{"formula": "Sn₂TiTe₅Se", "sg": "#8", "xc": "r2SCAN+rVV10", "remark": "doubtful: it includes the strain energy of another functional's geometry", "energy relative to the composition-weighted average of Sn₂TiSe₆ and Sn₂TiTe₆ in their P-31m forms [meV per atom]": 2.210}